Simulation summary

When ZnRu16V5Ta3Si7 (space group I-4m2) (double counting: fixed, bands: r2scan, kelvin: 600) is calculated with r²SCAN+DMFT at 600 K with a fixed double counting, paramagnetic, the paramagnetic DMFT band gap is 0.0 eV, the maximum persistent local moment μ_loc (one Cartesian component, paramagnetic DMFT) is 0.92 μB and the largest DMFT instantaneous local moment m_inst along the spin quantisation axis is 1.96 μB. When the (100) surface of BiScO4 (space group Cmmm) (ending in O over BiScO2) is calculated with r2SCAN meta-GGA, the change in distance of the outermost O atoms from the slab midplane on relaxation is -0.05 Å. When Ir2YB2C (space group I4/mmm) is calculated with PET-OMat-S (machine-learned potential) (remark: without LO-TO splitting), the highest optical phonon frequency at Γ is 1252 cm-1. When Al16Cu16Si4O41 (space group Cm) is calculated with r²SCAN+U+rVV10, the density ρ is 4.60 g/cc, the energy relative to competing phases is 48 meV/atom and the total density of states (TDOS) at EF is 0.10 per eV per atom. We ran DFT (PBEsol) on Sn3GeSe4 (space group R3m) and found that its formation enthalpy is -0.38 eV per atom. When Cu in contact with Cd2SeTe(001) is calculated with r²SCAN with HSE06 band edges (remark: this method failed a lab check: a barrier's change between two contacts on one III–V crystal; this method failed a lab check: a barrier's change between two nitrides or other such compounds on Si or Ge), the n-type barrier height is -0.00901 eV and the p-type barrier height is 1.11 eV. When Al3Zr5N (space group P63/mcm) is calculated with r2SCAN meta-GGA, the formation enthalpy is -0.80 eV per atom. When Ti4C3N (space group Pm-3m) is calculated with r2SCAN meta-GGA, the density of states at the Fermi level is 0.21 per eV per atom.